DFT results

When BAs [P-6m2] is calculated with LDA, the unit cell volume (Z = 2) is 69.68 Å³.